Calculations on Ca5Pt3 (I4/mcm, no. 140) with DFT (r2SCAN) yield a resistivity times mean free path along worst axis of 38.9 ×10⁻¹⁶ Ω m².
With DFT (r2SCAN), we obtain for Cu2InGaS4 (I-42m) a shear modulus of 32.4 GPa, a Young's modulus of 85.7 GPa, a Poisson ratio of 0.32, a density of 4.60 g/cm³, a hydrostatic bulk modulus of 80.1 GPa and a universal anisotropy index of 0.93.
Calculations on Y6GaTe3Se2 (C2/m, no. 12) with r²SCAN+rVV10 yield an elastic constant (C46) of 22.0 GPa.
Calculations on C14H12FeN2O6 (C2/c) with r²SCAN+rVV10 yield an energy above hull of 247 meV/atom, a cohesive energy of 5.14 eV/atom and a density of 1.81 g/cm³.
With r²SCAN+rVV10, we obtain for TlSe-type In0.5Ga0.5Te a states at Fermi level with spin-orbit coupling of 0.05 per eV per atom.
Calculations on Sr2Pd4In3Ge (P-4m2, no. 115) with DFT (r2SCAN) yield a permittivity at 633 nm (ε1) of -13 and a permittivity at 633 nm (ε2) of 9.1.
With DFT (r2SCAN), we obtain for Pd4Au3Pb (I4/mmm) an interband ε2 (0.5 eV) of 65, an interband ε2 (0.75 eV) of 37, an interband ε2 (1 eV) of 36, an interband ε2 (1.25 eV) of 32, an interband ε2 (1.5 eV) of 23 and an interband ε2 (2 eV) of 18.
With DFT (r2SCAN), we obtain for the (110) surface of La3Ag4Sn2Ge2 (C2/m, no. 12) (19.4 Å thick film) a surface energy of 1.05 J/m2.